First-principles data

According to r2SCAN+rVV10, against HSE06's band edges, a substitutional Sb impurity at the Te site (Sb_Te) in wurtzite cadmium telluride (space group P63mc) has a defect's acceptor level, above the valence-band top of 0.49 eV and a defect's deepest level, from the nearer band edge of 0.49 eV.

At the r2SCAN+rVV10 shifted to the HSE06 gap level, KCeGaS4 (space group P21/m) shows a refractive index at 589 nm (along b) of 2.85, a refractive index at 589 nm (at 4° from c) of 2.81 and a refractive index at 589 nm (nearly perpendicular to the bc plane) of 3.22.

At the r2SCAN+U+rVV10 level, Tl2AgMnCl6 (space group I4/m) shows an energy of formation of -1.15 eV/atom.

At the PBEsol+DMFT level, Pd10CdNi (space group C2/m) shows a largest lasting moment of a d shell in the paramagnet of 0.862 μB and a largest instantaneous moment of a d shell of 1.049 μB.

At the r2SCAN+rVV10 level, BaErCuSe3 (space group Cmcm) shows a rms displacement along one axis at 298 K (Ba) of 0.106 Å, a rms displacement along one axis at 298 K (Er) of 0.088 Å, a rms displacement along one axis at 298 K (Cu) of 0.119 Å and a rms displacement along one axis at 298 K (Se) of 0.091 Å.

According to r²SCAN, RbAu2In2 (space group C2/m) has an electrons per atom (filled shells, In 5p) of 2.1 and a band centre from the Fermi level (filled shells, In 5p) of -2.75 eV.

According to r²SCAN, Cs2NaC6N9 (space group P63/m) has an energy of formation of -0.13 eV/atom.

At the r²SCAN level, Cs3LaNb2O8 (space group P-3m1) shows a calculated band gap of 4.91 eV.

At the r2SCAN+U shifted to the HSE06 gap level, CdCr2SnO6 (space group R3) shows an onset of direct absorption at 1 per μm of 4.09 eV, a calculated onset above band gap of 0.49 eV, an onset of direct absorption at 10 per μm of 4.54 eV, a direct absorption at 589 nm of 0.00 per μm and an efficiency of an ideal solar cell 0.5 μm thick by direct absorption of 0.0 %.

At the r²SCAN level, Mg2Ag7Sn2 (space group C2/m) shows a states at Fermi level with spin-orbit coupling of 0.26 per eV per atom.

At the r2SCAN+rVV10 level, LiYMo3O8 (space group P3m1) shows a volume of 11.4 Å³/atom.

At the r²SCAN level, KCu4S3 (space group P4/mmm) shows a shear modulus of 21 GPa and a Young's modulus of 57 GPa.